Computed values

DFT (r2SCAN) gives Tl3Th (space group Pm-3m) a modulus of rigidity (G) of 26 GPa and an E-modulus of 70 GPa.

r²SCAN+rVV10 gives Bi4In4Ba3 (space group Immm) a modulus of rigidity (G) of 11.5 GPa, an E-modulus of 31.1 GPa, a Poisson's ratio of 0.35, a ρ_calc of 7.35 g/cm3, a modulus of hydrostatic compression of 34.1 GPa and a universal elastic anisotropy (AU) of 1.2.

r²SCAN+rVV10 predicts that TiLi2Cs2Te4 (space group C222) has a modulus of rigidity (G) of 10.0 GPa, an E-modulus of 24.9 GPa, a Poisson's ratio of 0.24, a ρ_calc of 4.31 g/cm3, a modulus of hydrostatic compression of 16.2 GPa and a universal elastic anisotropy (AU) of 0.31.

DFT (r2SCAN) gives Zn2Ni5Ge (space group I4/mmm) a modulus of rigidity (G) of 72.1 GPa, an E-modulus of 192 GPa, a Poisson's ratio of 0.33, a ρ_calc of 9.11 g/cm3, a modulus of hydrostatic compression of 188 GPa and a universal elastic anisotropy (AU) of 1.5.